First-principles data

At the r2SCAN+U level, Mn1 O6 Sr1 Te1 in #149 (300 K) shows a percentage ratio of third-order to harmonic forces under classical thermal sampling of 13, a 4ph percentage of the scattering rate of heat-carrying modes of 5 and a 100 × κC/(κP + κC) of 2.
According to r2SCAN+rVV10, Cs1 Cu1 La2 Se4 in #63 (300 K) has a percentage ratio of third-order to harmonic forces under classical thermal sampling of 22, a 4ph percentage of the scattering rate of heat-carrying modes of 11 and a 100 × κC/(κP + κC) of 8.
At the r2SCAN meta-GGA level, Al1 Bi1 Pt2 Zr2 in #122 (600 K) shows a percentage ratio of third-order to harmonic forces under classical thermal sampling of 19, a 4ph percentage of the scattering rate of heat-carrying modes of 5 and a 100 × κC/(κP + κC) of 3.
At the r2SCAN meta-GGA level, Cr1 N3 Sr2 in #2 (300 K) shows a percentage ratio of third-order to harmonic forces under classical thermal sampling of 14, a 4ph percentage of the scattering rate of heat-carrying modes of 7 and a 100 × κC/(κP + κC) of 5.